First-principles data

Crystal & Space group & Theory & Hole polaron level above the VBM [eV] & E_ST (hole) [eV] & O-centered hole polaron level depth [eV] \\
\hline
epsilon-vanadyl phosphate & Cc & r2SCAN & 1.48 & 0.47 & 1.48 \\